Computed values

Q: What does r²SCAN give for Ti2Mn2Ir2GaGe (P-4m2)?
A: The electron occupation of the 3d subshell per titanium atom is 2.9, the Ti 3d-band center vs. EF (occupied states) is -2.60 eV, the electron occupation of the 3d subshell per manganese atom is 5.7, the Mn 3d-band center vs. EF (occupied states) is -3.00 eV, the electron occupation of the 5d subshell per iridium atom is 8.0 and the Ir 5d-band center vs. EF (occupied states) is -3.71 eV.

Task: estimate the r²SCAN result for IrPtZn2 (P4/mmm).
Answer: unscreened plasma energy of the conduction electrons 5.97 eV, minimum unscreened plasma energy over polarizations 5.70 eV, lowest plasmon energy ħω_pl 19.75 eV, −ε1/ε2 at 633 nm 0.29, total solar absorptance of an opaque surface 37 % and daylight transmission at 10 nm thickness 26 %

Q: What does r²SCAN+rVV10 give for C20H16MnN6O10 (P-1)?
A: The elastic constant C45 is -4.0 GPa, the elastic constant C46 is -7.8 GPa and the elastic constant C56 is 1.8 GPa.

Q: What does r²SCAN+DMFT at 600 K with a fixed double counting, paramagnetic give for Zr3Co3NiSn3 (P3m1) (double counting: fixed, bands: r2scan, kelvin: 600)?
A: The charge gap of the paramagnetic DMFT solution is 0.0 eV, the maximum persistent local magnetic moment along one axis in the paramagnetic state (DMFT) is 0.77 μ_B and the largest equal-time local moment along one axis in DMFT is 1.50 μ_B.